Calculated properties

| crystal | space group | theory | remark | result | experimental value |
|---|---|---|---|---|---|
| Tb2O3 | Ia-3 | r2SCAN shifted to the HSE06 gap | 4f levels left out | refractive index in the long-wavelength limit 1.91; high-frequency dielectric constant 3.65; 589 nm refractive index 1.94; Abbe number 43; optical absorption edge at 1 μm⁻¹ (direct transitions only) 5.48 eV; calculated offset of the absorption onset above the band gap 0.05 eV | refractive index = 1.964 (at 589 nm), electronic permittivity = 4.5 (cubic C-type) |
| (ClF)(Cl₂)₂ | Cm, #8 | r2SCAN+rVV10 shifted to the HSE06 gap | - | refractive index in the long-wavelength limit 1.83; high-frequency dielectric constant 3.36; 589 nm refractive index 1.90; birefringence Δn at long wavelengths 0.551; birefringence at 589 nm 0.637; Abbe number 16 | - |
| K3MoN3 | Cmcm | r2SCAN shifted to the HSE06 gap | - | refractive index in the long-wavelength limit 2.22; high-frequency dielectric constant 4.92; 589 nm refractive index 2.57; birefringence Δn at long wavelengths 0.134; birefringence at 589 nm 0.640; optical absorption edge at 1 μm⁻¹ (direct transitions only) 2.20 eV | - |
| MnPdAsO6 | C2/c | r2SCAN+U shifted to the HSE06 gap | - | refractive index in the long-wavelength limit 2.70; high-frequency dielectric constant 7.27; 589 nm refractive index 3.10; birefringence Δn at long wavelengths 0.194; birefringence at 589 nm 0.246; optical absorption edge at 1 μm⁻¹ (direct transitions only) 1.60 eV | - |
| RbFe₂Se₃ | Cmcm, #63 | r2SCAN+rVV10 shifted to the HSE06 gap | - | refractive index in the long-wavelength limit 2.58; high-frequency dielectric constant 6.66; 589 nm refractive index 3.15; birefringence Δn at long wavelengths 0.348; birefringence at 589 nm 0.600; optical absorption edge at 1 μm⁻¹ (direct transitions only) 2.20 eV | - |
| C₁₆H₁₁NO₂ | P1̄, #2 | r2SCAN+rVV10 shifted to the HSE06 gap | - | refractive index in the long-wavelength limit 1.91; high-frequency dielectric constant 3.64; 589 nm refractive index 2.01; birefringence Δn at long wavelengths 0.492; birefringence at 589 nm 0.611; Abbe number 11 | - |
| Cs₂LiTmBr₆ | Fm3̄m, #225 | r2SCAN+rVV10 shifted to the HSE06 gap | 4f levels left out | refractive index in the long-wavelength limit 1.81; high-frequency dielectric constant 3.27; 589 nm refractive index 1.84; Abbe number 34; optical absorption edge at 1 μm⁻¹ (direct transitions only) 5.70 eV; calculated offset of the absorption onset above the band gap 0.19 eV | - |
| C₄₄H₂₄N₄ | P1̄, #2 | r2SCAN+rVV10 shifted to the HSE06 gap | - | refractive index in the long-wavelength limit 2.27; high-frequency dielectric constant 5.17; 589 nm refractive index 2.38; birefringence Δn at long wavelengths 0.892; birefringence at 589 nm 1.944; optical absorption edge at 1 μm⁻¹ (direct transitions only) 0.89 eV | - |
| Na₂Y₃(TeO₃)₄Cl₃ | C2/c, #15 | r2SCAN shifted to the HSE06 gap | - | refractive index in the long-wavelength limit 1.95; high-frequency dielectric constant 3.82; 589 nm refractive index 2.00; birefringence Δn at long wavelengths 0.060; birefringence at 589 nm 0.066; Abbe number 28 | - |
| ZnFeSnO₄ | P4₁22, #91 | r2SCAN+U shifted to the HSE06 gap | - | refractive index in the long-wavelength limit 2.00; high-frequency dielectric constant 4.01; 589 nm refractive index 2.07; birefringence Δn at long wavelengths 0.006; birefringence at 589 nm 0.008; optical absorption edge at 1 μm⁻¹ (direct transitions only) 2.93 eV | - |
| CsReBr₄ | Pbca, #61 | r2SCAN+rVV10 shifted to the HSE06 gap | - | refractive index in the long-wavelength limit 2.05; high-frequency dielectric constant 4.21; 589 nm refractive index 2.18; birefringence Δn at long wavelengths 0.011; birefringence at 589 nm 0.013; optical absorption edge at 1 μm⁻¹ (direct transitions only) 2.55 eV | - |
| Bi₆GeTe₁₀ | R3̄m, #166 | r2SCAN+rVV10 shifted to the HSE06 gap | - | refractive index in the long-wavelength limit 5.18; high-frequency dielectric constant 26.8; 589 nm refractive index 7.41; birefringence Δn at long wavelengths 0.240; birefringence at 589 nm 0.622; optical absorption edge at 1 μm⁻¹ (direct transitions only) 1.08 eV | - |